According to HSE, monoclinic KSbP2Se6 (space group P2_1) has a theoretical E_gap of 2.59 eV. At the DFT-LDA level, rhombohedral ordered Zr0.5Ti0.5N (space group R-3m) shows a theoretical E_gap of 0.00 eV. According to HSE, graphite (C) (space group P63/mmc) (+1.2% biaxial strain in the (0001) plane) has a theoretical E_gap of 0.00 eV. In the lab, unstrained C (graphite, P63/mmc) shows a band gap of 0.0 eV (0 K). At the GGA-PBEsol level, hexagonal ordered W0.375Mo0.625N (space group P-6m2) ([0001] axis strained uniaxially by +1.5%) shows a theoretical E_gap of 0.00 eV.